Simulation summary

[r2SCAN with HSE06's shift] amorphous Ge₃₀S₄₀Se₃₀ (remark: a learned potential made the glass): n(1550 nm) = 2.199
[r2SCAN with HSE06's shift] amorphous Sb₁₈Te₇₆Se₆ (remark: a learned potential made the glass): n(1550 nm) = 5.493
[r2SCAN with HSE06's shift] amorphous Si₂₁Se₇₉ (remark: a learned potential made the glass): n(1550 nm) = 2.257
[r2SCAN with HSE06's shift] amorphous Ge₃₅Te₃₄Se₃₁ (remark: a learned potential made the glass): n(1550 nm) = 3.691
[r2SCAN with HSE06's shift] amorphous Sb₃₉Ge₁₇Te₄₄ (remark: a learned potential made the glass): n(1550 nm) = 5.377
[r2SCAN with HSE06's shift] amorphous As₁₆Se₈₄ (remark: a learned potential made the glass): n(1550 nm) = 2.774
[r2SCAN with HSE06's shift] amorphous Ge₂₁Te₅₂Se₂₇ (remark: a learned potential made the glass): n(1550 nm) = 3.891
[r2SCAN with HSE06's shift] amorphous Sb31Ge20S49 (remark: a learned potential made the glass): n(1550 nm) = 3.260
[r2SCAN with HSE06's shift] amorphous Ge31As26S23Se20 (remark: a learned potential made the glass): n(1550 nm) = 3.060